| Compound | Space group | Functional | Remark | Total magnetic moment [μB per formula unit] |
|---|---|---|---|---|
| rhombohedral scandium carbide ScC6 | R-3m, no. 166 | r²SCAN | - | 0.00 |
| cubic Cu-Ag compound Cu7Ag | Fm-3m, no. 225 | r²SCAN | - | 0.00 |
| orthorhombic rubidium copper tantalum telluride RbCu2TaTe4 | Ama2, no. 40 | r2SCAN+rVV10 | - | 0.00 |
| Sr5NiPd2Zn2 | Cmc21 | r²SCAN | - | 0.00 |
| hexagonal SrSiO3 (strontium metasilicate) | P63/mmc, no. 194 | r²SCAN | - | 0.00 |
| orthorhombic yttrium bismuth manganese oxide YBiMn2O7 | Imma, no. 74 | PBE+U | another spin order may be lower | 6.00 |
| OsP | Pnma | r²SCAN | - | 0.00 |
| cubic tantalum germanide TaGe | P213, no. 198 | r²SCAN | - | 0.00 |
| orthorhombic KRb3NiHgO4 | Amm2, no. 38 | HSE | another spin order may be lower | 2.0 |
| monoclinic TaOIBr | C2/m, no. 12 | r2SCAN+rVV10 | - | 0.00 |
| tetragonal silver mercury tin sulfide Ag2HgSnS4 | I-4, no. 82 | GGA-PBE | - | 0.00 |
| tetragonal sodium thallium vanadium oxide Na2TlVO4 | I-42m, no. 121 | r2SCAN+rVV10 | - | 0.00 |
| cubic lithium silver telluride Li3AgTe2 | Pn-3m, no. 224 | r2SCAN+rVV10 | - | 0.00 |
| orthorhombic Ta2O5 (tantalum pentoxide) | Pmmn, no. 59 | r²SCAN | - | 0.00 |
| monoclinic iron niobium sulfide FeNbS5 | P21/m, no. 11 | r2SCAN+rVV10 | - | 0.00 |
| rhombohedral Mo-Fe-Al compound Mo3Fe3Al2 | R-3m, no. 166 | PW91 | another spin order may be lower | 1.79 |